Compound  Symmetry  Case  Method  Remark  Result
Al4P2AsSb  I-42m  -  PBEsol  doubtful  mean high-frequency relative permittivity 9.675; average lattice thermal conductivity at room temperature 29.34 W/(m K); phonon thermal conductivity perpendicular to the c-axis at room temperature 31.83 W/(m K); c-axis lattice thermal conductivity at room temperature 24.36 W/(m K); directionally averaged lattice thermal conductivity at room temperature without isotope scattering 29.87 W/(m K); static refractive index n(0) averaged over directions 3.110
GaCoMg<sub>2</sub>Sr  P4/mmm  -  r2SCAN + spin-orbit coupling  -  orbital magnetic moment of cobalt with spins along c 0.047 Bohr magnetons
Heusler InZrNi<sub>2</sub>  -  -  r2SCAN  -  free-carrier plasma frequency 4.24 eV; RMS Fermi velocity 3.64 ×10⁵ m/s; ρλ 10.5 ×10⁻¹⁶ Ω m²
Nb<sub>2</sub>Ti<sub>4</sub>Ge<sub>3</sub>C<sub>3</sub>  C2/c  -  r2SCAN  -  g(E<sub>F</sub>) 0.41 per eV per atom
Al<sub>3</sub>GaN<sub>4</sub>  Pm  antisite N on the Ga sublattice (N<sub>Ga</sub>)  r2SCAN with HSE06 band edges  -  ZPL (h⁺ capture at q = -1) 2.53 eV; Franck-Condon shift d<sub>FC</sub> for capture of a hole by a center of charge -1 0.65 eV; mean phonon energy ħω for hole capture at q = -1 78 meV; classical nonradiative hole-trapping barrier (defect charge -1 before capture) 1.38 eV; PL band maximum ħω_max for radiative capture of a VBM hole in charge state -1 1.89 eV; emission FWHM at room temperature for hole capture in charge state -1 0.56 eV
Sr<sub>6</sub>Se<sub>5</sub>S  C2/m  -  r2SCAN+rVV10 shifted to the HSE06 gap  -  refractive index in the long-wavelength limit 2.16; high-frequency dielectric constant 4.65; 589 nm refractive index 2.26; long-wavelength birefringence 0.000; refractive-index anisotropy at 589 nm 0.000; Abbe coefficient 15
TaLi<sub>2</sub>O<sub>3</sub>  Immm  -  r2SCAN  -  ε<sub>2</sub>^inter(3 eV) 0.04; ε<sub>2</sub>^inter(5 eV) 1.0
ErKCl<sub>4</sub>  C2/c  -  r2SCAN+rVV10  -  electron effective mass m<sub>e</sub>* at 3° from c 1.4 m_0; electron effective mass at 3° from the normal to the bc plane 8.0 m_0; electron mass parallel to the b-axis 9.0 m_0
thulium/AlGaN<sub>2</sub>(10-10)  -  -  r2SCAN with HSE06 band edges  this method failed its lab check; 4f levels left out  n-SBH 1.12 eV; p-SBH 3.07 eV
Ti<sub>5</sub>Si<sub>2</sub>P<sub>2</sub>(100) surface  Cmce  P termination above 2 Ti  r2SCAN  -  vertical relaxation of surface phosphorus (negative towards the centre of the slab) 0.01 Å
cuspidine-type Al<sub>2</sub>Nd<sub>4</sub>O<sub>9</sub>  -  -  r2SCAN  -  elastic stiffness C46 2.4 GPa
Rh2GaAl  Fm-3m  -  r2SCAN  -  elastic stiffness C11 329 GPa; elastic stiffness C12 160 GPa; elastic stiffness C44 108 GPa
InZnZr<sub>2</sub>  Cmmm  -  PBEsol  -  mean density of states in a window of roughly ±0.2 eV centred on E<sub>F</sub> 0.725 states/eV per atom; average Fermi velocity 3.534 10⁵ m/s; Voigt–Reuss–Hill shear modulus 48.27 GPa; aggregate Young's modulus Y (VRH) 125.9 GPa; polarization-averaged intraband plasma energy 4.317 eV; ⟨ρλ⟩ (orientational average) 12.22 10⁻¹⁶ Ω m²
Mn5Fe4O12  P-1  -  r2SCAN+U  -  hole eff. mass (4° from [110]) 2.7 m_0; hole eff. mass (13° from [1−10]) 6.8 m_0; hole effective mass m<sub>h</sub>* at 12° from the (001) normal 33 m_0
RhNi<sub>2</sub>Sr<sub>2</sub>  Immm  -  r2SCAN  -  free-carrier plasma frequency 3.27 eV; RMS Fermi velocity 4.24 ×10⁵ m/s; ρλ 21.5 ×10⁻¹⁶ Ω m²; lowest Drude plasma frequency 1.39 eV; largest intraband plasma frequency 4.47 eV; electrical resistivity times electron mean free path (ρ·λ) for transport along the best axis 12.4 ×10⁻¹⁶ Ω m²
BaSe2Te  Cc  -  PBEsol  -  bulk modulus B 18 GPa
AgRbS  P6<sub>3</sub>/mmc  -  vdW-DF3-opt2  -  lowest zone-center optical phonon frequency (negative if imaginary) 52.16 cm-1
BaY2O4  Fd-3m  -  r2SCAN  -  root-mean-square displacement of Ba along one axis at 298 K 0.086 Å; root-mean-square displacement of Y along one axis at 298 K 0.074 Å; root-mean-square displacement of O along one axis at 298 K 0.089 Å
VCo5Ir6  Immm  -  r2SCAN  -  ρλ product along the least favorable axis 20.9 ×10⁻¹⁶ Ω m²
Bi<sub>2</sub>Ag<sub>2</sub>O<sub>2</sub>SeS  P4mm  -  r2SCAN + spin-orbit coupling  The undoped crystal's own electrons and holes change the coefficient by 10 μV/K or more up to 10¹⁸ per cm³ at 600 K and up to 10¹⁹ at 900 K, and the second set's often at heavier doping and lower temperature too. Those values, of which some even have their sign reversed, hang on the gap, and on giving electrons and holes the same relaxation time. r2SCAN usually makes a gap too narrow. HSE06 gives these bands a gap of 0.92 eV  Seebeck coefficient at zero doping and 300 K with 1/τ(E) ∝ DOS(E) -874 μV/K; Seebeck coefficient at zero doping and 600 K with 1/τ(E) ∝ DOS(E) -452 μV/K; Seebeck coefficient at zero doping and 900 K with 1/τ(E) ∝ DOS(E) -301 μV/K
Nb<sub>4</sub>Ta<sub>2</sub>Ca<sub>3</sub>O<sub>12</sub>  Pmm2  -  r2SCAN  -  bulk modulus B 169 GPa
V<sub>2</sub>NiSe<sub>4</sub>  C2/m  -  r2SCAN  -  K/μ 1.66; longitudinal sound velocity v<sub>L</sub> 4.71 km s⁻¹; transverse acoustic velocity 2.72 km s⁻¹; mean sound speed 3.02 km s⁻¹; Debye temperature 338 K; amorphous limit of the lattice thermal conductivity 0.80 W/(m K)
ZnMnF<sub>4</sub>  Pnc2  -  PBEsol+U  not the ground state  net magnetic moment μ 0.83 μB/atom
Ca3Ga2O6  I4/mmm  -  r2SCAN  -  calculated lowest direct bandgap 3.066 eV
Ni<sub>8</sub>Ge<sub>2</sub>As  Immm  -  r2SCAN  -  Bader partial charge averaged over Ni sites -0.01 e; Bader partial charge averaged over Ge sites 0.13 e; Bader partial charge averaged over As sites -0.22 e
Ni<sub>2</sub>SrF<sub>6</sub>  P-31m  absolute temperature 300 K  r2SCAN+U  -  κ<sub>L</sub> ∥ a (within one 100 nm grain) 3.5 W/(m K); intragranular κ<sub>lat</sub> along the b axis (grain size 100 nm) 3.5 W/(m K); c-axis lattice thermal conductivity of a single 100 nm grain 2.8 W/(m K)
P41212 Ti5Si4(001) on P4/nmm ThOTe(001)  -  -  r2SCAN+rVV10  -  shortest nearest-neighbour distance across the interface 2.69 Å; interface dipole -1.12 eV
Mn3Fe3(PO4)4  P21  -  HSE06  -  calculated E<sub>gap</sub> 3.95 eV
CeLiO<sub>2</sub>  P2<sub>1</sub>/c  -  r2SCAN+U  -  formation enthalpy -3.12 eV/atom
Pd<sub>2</sub>ZrCa  P4/mmm  -  PBEsol  without LO-TO splitting  highest phonon wavenumber at q = 0 (without LO–TO splitting) 209 cm-1
In<sub>4</sub>CdAs<sub>4</sub>Se  R3m  absolute temperature 300 K  r2SCAN+rVV10  -  heat-carrier mean free path (median) 170 nm; median group velocity of heat-carrying phonons 2.0 km s⁻¹; median heat-carrier lifetime 76 ps
Sr2CaTeO6  Fm-3m  -  r2SCAN  -  electron DOS effective mass 0.43 m_0; N<sub>c</sub> at room temperature 7.2e+18 cm^-3; energy difference between the first and second conduction bands 1.37 eV; hole effective mass 2.3 m_0; m<sub>dh</sub>* 6.6 m_0; valence band effective density of states N<sub>v</sub> at room temperature 4.2e+20 cm^-3